DFT results

When MgPt2Al2 (P-3m1) (wavelength: 633, thickness: 10) is calculated with DFT-PBE, the CIELAB chroma C*ab is 10, the total solar absorptance of a smooth, flat surface is 40 %, the visible light transmission (VLT) at 10 nm film thickness is 33 %, the hyperbolic bandwidth is 0.00 eV and the polarization contrast in reflectance at 633 nm is 6 points.